Computed values

At the HSE06 + spin-orbit coupling level, hole transport in monoclinic Ta2Zn2O7 [C2/m] shows a highest power factor normalised by the relaxation time at 300 K of 16 ×10¹⁰ W/(m K² s), a highest power factor normalised by the relaxation time at 600 K of 32 ×10¹⁰ W/(m K² s) and a highest power factor normalised by the relaxation time at 900 K of 40 ×10¹⁰ W/(m K² s).
According to MS0, Lu3SnC [Pm-3m] has an electronic density of states near the Fermi level (within about 0.2 eV) of 0.383 states/eV per atom.
According to r²SCAN+rVV10, the 237Np Mössbauer spectrum of PbGa2NpCl8 [P2/m] has a δ(Np) relative to NpAl2 of -3 mm/s.
At the DFT-r2SCAN level, ScSi2TaO8 [I-4] shows a heat of formation of -3.15 eV atom⁻¹.
According to DFT-HSE06, monoclinic PuLaSr2O6 [P2_1/c] has a theoretical band gap E_g of 3.19 eV.
According to DFT-r2SCAN, a neutral O vacancy in ZnInAlO4 [Cmcm] (site 8f at 0 0.24 0.52, O-rich) has a formation enthalpy of 5.20 eV.
According to DFT-r2SCAN, triclinic Cs2TeBrClF4 [P-1] has an ε_elec from r2SCAN of 2.53.
According to r²SCAN+rVV10, monoclinic Zr2SeS3 [C2/m] (at 300 kelvin) has a phonon thermal conductivity along the a axis of 5.0 W/(m·K), a lattice thermal conductivity κ_l in the b direction of 11 W/(m·K) and a lattice thermal conductivity along [001] of 9.8 W/(m·K).
According to r²SCAN+rVV10, monoclinic BiSb7Te12 [C2/m] has a ρ_calc of 6.50 g/cc, an energy relative to competing phases of -3 meV/atom and a cohesive energy of the solid of 2.76 eV atom⁻¹.
At the DFT-r2SCAN level, tetragonal WGe2 (tungsten digermanide) [I4/mmm] shows a phonon energy at which the cumulative resistivity at 77 K reaches 50% of its total of 16 meV.
At the DFT-r2SCAN level, tetragonal CuPd2Ti [P4/mmm] shows an EFG tensor eigenvalue V_zz for Ti of 2.00 ×10²¹ V/m², an asymmetry parameter η of the Ti EFG tensor of 0.00, a magnitude of the Ti quadrupole coupling constant of 11.9 MHz, a highest NQR transition frequency for Ti of 2.56 MHz, an EFG tensor eigenvalue V_zz for Pd of -4.85 ×10²¹ V/m² and an asymmetry parameter η of the Pd EFG tensor of 0.00.
At the r²SCAN+rVV10 level, monoclinic TbPmLi2Te4 [P2/m] shows a nearest-neighbour Li–Te distance of 3.02 Å, a nearest-neighbour Tb–Te distance of 3.09 Å and a nearest-neighbour Pm–Te distance of 3.13 Å.